Crystal & Symmetry & Functional & Result \\
\hline
K$_2$PbSc$_2$O$_6$ & C2/m & r2SCAN & EFG tensor eigenvalue V$_{zz}$ for Sc 2.94 ×10²¹ V/m²; asymmetry parameter η of the Sc EFG tensor 0.09; modulus of the scandium nuclear quadrupole coupling e²Qq/h 15.6 MHz; highest nuclear quadrupole resonance frequency of scandium 3.35 MHz \\
Cu$_2$Au$_6$Ga & P4$_2$/mnm & r2SCAN & ⟨ε$_2$^inter⟩ (800–2500 nm) 39 \\